Simulation summary

When YHg (space group R-3m) is calculated with DFT (r2SCAN), the unit-cell volume (hexagonal axes) is 167.1 Å³ and the number of formula units Z is 3.

We ran DFT-PBEsol on HfGeO₄ (space group I4₁/amd) and found that its unit-cell volume is 275.9 Å³ and its number of atoms in the cell is 24.

When RbNa(BF4)2 (space group P-3) is calculated with DFT (r2SCAN), the unit-cell volume is 177.8 Å³, the number of formula units Z is 1 and the volume per atom is 14.82 Å³.

We ran SevenNet-l3i5 (machine-learned potential) on AlCr₂VB₄ (space group Pmmm) and found that its unit-cell volume (8 atoms) is 70.98 Å³.

When Zn₂SSe (space group P3m1) is calculated with DFT (r2SCAN), the unit-cell volume (12 atoms) is 253.5 Å³ and the volume per atom is 21.12 Å³.

When SrCN₂ (space group Pnma) is calculated with r2SCAN+rVV10, the unit-cell volume (Z = 8) is 533.4 Å³.

When YCa₃Te₄ (space group R-3m) is calculated with r2SCAN+rVV10, the unit-cell volume (hexagonal axes, 24 atoms) is 742.3 Å³.

When Hf4Mo3 (space group R-3m) is calculated with SCAN+rVV10, the unit-cell volume (hexagonal axes) is 382.3 Å³, the number of atoms in the cell is 21 and the volume per atom is 18.20 Å³.

We ran DFT-PBEsol on LaPdFeGe2 (space group F222) and found that its unit-cell volume (20 atoms) is 364.8 Å³ and its volume per atom is 18.24 Å³.

We ran r2SCAN+U on Am₃Fe₄SrO₁₂ (space group Pm) and found that its unit-cell volume (20 atoms) is 236.0 Å³ and its volume per atom is 11.80 Å³.

We ran DFT (LDA) on NbBiRb₂O₆ (space group Fm-3m) and found that its unit-cell volume is 552.2 Å³ and its number of atoms in the cell is 40.

When GaIrCa₂N (space group P4/mmm) is calculated with rMS-RPBEl, the unit-cell volume is 98.32 Å³ and the number of atoms in the cell is 5.

We ran r2SCAN+rVV10 on PbSr₂Te₃ (space group Immm) and found that its unit-cell volume (Z = 2) is 434.6 Å³.

When BiSc₃N (space group Pm-3m) is calculated with hybrid DFT (HSE06), the unit-cell volume is 89.86 Å³ and the number of atoms in the cell is 5.

We ran DFT (r2SCAN) on HfCaO₃ (space group Cmcm) and found that its unit-cell volume (Z = 4) is 248.6 Å³.

When Ca4CCl4 (space group I4/mmm) is calculated with PET-OMAD-S (machine-learned potential), the unit-cell volume is 379.2 Å³, the number of formula units Z is 2 and the volume per atom is 21.06 Å³.

We ran hybrid DFT (HSE06) on Y₆P₃TeSe₂ (space group C2/m) and found that its unit-cell volume is 577.3 Å³ and its number of atoms in the cell is 24.

When PtMgBaO₃ (space group C2/m) is calculated with DFT (r2SCAN), the unit-cell volume is 355.2 Å³, the number of atoms in the cell is 24 and the volume per atom is 14.80 Å³.

When Ga₂YLaO₆ (space group Pmc2₁) is calculated with hybrid DFT (HSE06), the unit-cell volume (20 atoms) is 228.4 Å³.

When PtFr₂Sb₂ (space group Cmcm) is calculated with r2SCAN+rVV10, the unit-cell volume (Z = 4) is 801.0 Å³ and the volume per atom is 40.05 Å³.

When NaOsAlH6 (space group R3) is calculated with DFT (r2SCAN), the unit-cell volume (hexagonal axes, 27 atoms) is 213.0 Å³.

We ran r2SCAN+rVV10 on Nb₃SiTe₆ (space group Pnma) and found that its unit-cell volume is 1046 Å³, its number of atoms in the cell is 40 and its volume per atom is 26.15 Å³.

When In₄NP₃ (space group P3m1) is calculated with r2SCAN+D3(BJ), the unit-cell volume is 182.2 Å³, the number of formula units Z is 1 and the volume per atom is 22.78 Å³.

When NbTaC₂ (space group P-6) is calculated with DFT-PBEsol, the unit-cell volume is 142.9 Å³ and the number of formula units Z is 3.